Calculated properties

| Formula | Space group | System | Method | μ_e (AMSET, 300 K) [cm2/V·s] | n-type Seebeck coefficient S (10¹⁹ cm⁻³, 300 K, AMSET) [μV K⁻¹] | Maximum n-type power factor at 300 K (AMSET) [μW/(cm K²)] |
|---|---|---|---|---|---|---|
| orthorhombic strontium zinc antimonide SrZn2Sb2 | Pnma | temperature: 300, carriers: electrons, doping: 19 | AMSET, without screening, in r2SCAN with spin-orbit coupling | 197 | -254 | 22.6 |